Simulation summary

Within r2SCAN+rVV10, CeNpBr6 [C2/m] is found to have a cell volume of 581.8 Å³ and a number of atoms in the cell of 16.
Rb2LiYCl6 [P2_1/c] was studied in r2SCAN+rVV10, where its unit cell volume (20 atoms) equals 537.2 Å³ and its volume per atom equals 26.86 Å³.
Within r2SCAN, Ca2BN [Pnma] is found to have a unit cell volume of 307.0 Å³, a number of atoms in the cell of 16 and a volume per atom of 19.19 Å³.
Al3AsP2 [P3m1] was studied in PBEsol+D3(BJ), where its cell volume equals 124.8 Å³, its number of formula units Z equals 1 and its volume per atom equals 20.79 Å³.
InAlPSb [P3m1] was studied in PBEsol, where its volume of the unit cell equals 108.3 Å³ and its number of atoms in the cell equals 4.
Li3PO4 (lithium orthophosphate) [I-42m] was studied in HSE06, where its unit-cell volume equals 153.5 Å³ and its number of atoms in the cell equals 16.
Ni4Pt5Al9 [P-3m1] was studied in PBE, where its volume of the conventional unit cell (18 atoms) equals 246.1 Å³ and its volume per atom equals 13.67 Å³.
Within PBEsol, YCu2Ga2 [I4/mmm] is found to have a unit cell volume of 165.1 Å³, a number of formula units Z of 2 and a volume per atom of 16.51 Å³.